r2SCAN+U gives rhombohedral Ba2La2NiW2O12 [No. 166] a density of 7.69 g/cm³. a learned potential gives melt-quenched amorphous Si0.47La0.44Mg0.09O1.27N0.28 a density of 4.586 g/cm³, an atomic density of 69.913 atoms/nm³ and a mean coordination number (CN) of cations of 5.520. r2SCAN+rVV10 gives cubic TbCu2In [No. 225] a density of 9.43 g/cm³, an energy relative to the most stable decomposition products of 28 meV per atom and a density of states at the Fermi level of 0.32 per eV per atom. r2SCAN+rVV10 predicts that hexagonal CdHgSeTe [No. 187] has a density of 6.421 g/cm³, a mean nearest-neighbor separation of 2.733 Å, a cell parameter a of 4.475 Å, a unit cell dimension c of 15.50 Å and an avg. NN distance at the Cd site (4 neighbors) of 2.803 Å. r2SCAN+rVV10 predicts that orthorhombic RuAs3O7 [No. 63] has a density of 5.28 g/cm³, an energy relative to the most stable decomposition products of 184 meV per atom, an atomization energy per atom of 4.35 eV/atom and a density of states at the Fermi level of 0.13 per eV per atom. GGA-PBEsol gives orthorhombic Mn2Hg5Ga [No. 55] (remark: not the ground state) a density of 12.53 g/cm³, a mean nearest-neighbor separation of 2.712 Å, a cell parameter a of 5.529 Å, a b lattice parameter of 13.18 Å, a unit cell dimension c of 4.300 Å and an avg. NN distance at the Hg site (12 neighbors) of 3.133 Å. r²SCAN predicts that tetragonal TaIr4Ge [No. 139] has a density of 19.31 g/cm³, an energy relative to the most stable decomposition products of 162 meV per atom, an atomization energy per atom of 7.17 eV/atom and a density of states at the Fermi level of 0.33 per eV per atom. r2SCAN+rVV10 gives monoclinic BiSbSe4 [No. 12] a density of 6.47 g/cm³, an energy relative to the most stable decomposition products of 11 meV per atom and an atomization energy per atom of 2.98 eV/atom. r2SCAN+rVV10 predicts that melt-quenched amorphous In2O3-Al2O3-WO3 (15.7 mol% Al2O3 and 14.8 mol% WO3, balance In2O3) (remark: a learned potential made the glass) has a density of 6.387 g/cm³, a Young's modulus of 99.1 GPa, a cation coordination number (mean) of 5.47, a bond length averaged over all bonds of 2.085 Å and an energy of formation from the elements of -2.07 eV/atom. r2SCAN+rVV10 gives melt-quenched amorphous Ga2O3-doped HfO2 (17.6 mol% Ga2O3) (remark: a learned potential made the glass) a density of 8.32 g/cm³. r2SCAN+rVV10 predicts that melt-quenched amorphous S40Ge31Te29 (remark: a learned potential made the glass) has a density of 3.949 g/cm³, a Young's modulus of 18.467 GPa, an average atomic coordination of 2.627, a bond length averaged over all bonds of 2.401 Å and an energy of formation from the elements of -0.139 eV/atom. r²SCAN predicts that cubic SrZn2Y [No. 225] has a density of 5.016 g/cm³, a mean nearest-neighbor separation of 3.209 Å, a cell parameter a of 7.410 Å and an avg. NN distance at the Zn site (8 neighbors) of 3.209 Å. r2SCAN+rVV10 predicts that melt-quenched amorphous Nb2O5-La2O3-TiO2-SiO2 (19.7 mol% TiO2, 16.4 mol% SiO2 and 13.9 mol% La2O3, balance Nb2O5) (remark: a learned potential made the glass) has a density of 4.60 g/cm³. r2SCAN+rVV10 gives melt-quenched amorphous La2O3-doped ZrO2 (11.1 mol% La2O3) (remark: a learned potential made the glass) a density of 5.65 g/cm³. r2SCAN+rVV10 predicts that trigonal Mg4CdTe5 [No. 156] has a density of 4.18 g/cm³, an energy relative to the most stable decomposition products of 2 meV per atom and an atomization energy per atom of 3.02 eV/atom. r²SCAN gives YLu3B4 [Cm] a density of 8.003 g/cm³, a mean nearest-neighbor separation of 2.132 Å, a cell parameter a of 6.940 Å, a b lattice parameter of 6.327 Å, a unit cell dimension c of 6.448 Å and an angle between the a and c axes of the conventional cell of 105.6 °. r2SCAN+rVV10 predicts that trigonal Ag4TiSnS6 [No. 143] has a density of 5.36 g/cm³, an energy relative to the most stable decomposition products of 31 meV per atom and an atomization energy per atom of 3.84 eV/atom. r²SCAN predicts that tetragonal Pt3Cd2 [No. 83] has a density of 16.17 g/cm³, an energy relative to the most stable decomposition products of 17 meV per atom, an atomization energy per atom of 4.16 eV/atom and a density of states at the Fermi level of 0.43 per eV per atom. r²SCAN gives monoclinic UZr5C6 [No. 12] a density of 7.87 g/cm³, an energy relative to the most stable decomposition products of -4 meV per atom, an atomization energy per atom of 7.53 eV/atom and a density of states at the Fermi level of 0.36 per eV per atom. r2SCAN+rVV10 predicts that amorphous Al52Hf24Zr16Ti8 oxide (remark: a learned potential made the glass) has a density of 5.33 g/cm³. r²SCAN predicts that tetragonal Sr2HoNbO6 [No. 87] has a density of 6.26 g/cm³ and an energy relative to the most stable decomposition products of 15 meV per atom. r²SCAN gives hexagonal Ba5Nb2O9 [No. 194] a density of 5.75 g/cm³, an energy relative to the most stable decomposition products of 35 meV per atom and an atomization energy per atom of 6.00 eV/atom. r2SCAN+rVV10 predicts that orthorhombic CuNi(CN)4 [No. 63] has a density of 2.60 g/cm³, an energy relative to the most stable decomposition products of 406 meV per atom and an atomization energy per atom of 5.52 eV/atom. r2SCAN+rVV10 gives tetragonal Ba2MgGe2O7 [No. 113] a density of 4.77 g/cm³, an energy relative to the most stable decomposition products of -9 meV per atom and an atomization energy per atom of 5.48 eV/atom. r2SCAN+rVV10 gives melt-quenched amorphous ZnO-Ga2O3-Al2O3-ZrO2 (15.1 mol% Ga2O3, 10.7 mol% Al2O3 and 8.8 mol% ZrO2, balance ZnO) (remark: a learned potential made the glass) a density of 4.939 g/cm³, a Young's modulus of 99.823 GPa, a cation coordination number (mean) of 4.411, a bond length averaged over all bonds of 1.937 Å and an energy of formation from the elements of -2.158 eV/atom. r²SCAN gives antiperovskite Mn4N [No. 221] a density of 6.18 g/cm³, an atomization energy per atom of 3.85 eV/atom and a density of states at the Fermi level of 0.441 per eV per atom. When it is measured, the density is 6.789 g/cm³ (X-ray density). r²SCAN predicts that calcite-type InBO3 [No. 167] has a density of 5.49 g/cm³, an energy relative to the most stable decomposition products of -90 meV per atom and an atomization energy per atom of 5.71 eV/atom. r²SCAN predicts that Fe3Al3Sn2 [P-1] has a density of 6.48 g/cm³, an energy relative to the most stable decomposition products of 244 meV per atom, an atomization energy per atom of 3.85 eV/atom and a density of states at the Fermi level of 0.34 per eV per atom. r2SCAN+rVV10 gives amorphous Hf50Al25La25 oxynitride with 11% N (remark: a learned potential made the glass) a density of 7.40 g/cm³. r²SCAN predicts that orthorhombic Nb4AlC2 [No. 63] has a density of 7.14 g/cm³, an energy relative to the most stable decomposition products of 46 meV per atom, an atomization energy per atom of 6.91 eV/atom and a density of states at the Fermi level of 0.41 per eV per atom. r²SCAN predicts that orthorhombic Ti6TlSb [No. 38] (spin polarization neglected) has a density of 7.11 g/cm³, an atomization energy per atom of 4.33 eV/atom and a density of states at the Fermi level of 0.713 per eV per atom. r2SCAN+rVV10 gives orthorhombic AgInTeS [No. 24] a density of 5.59 g/cm³.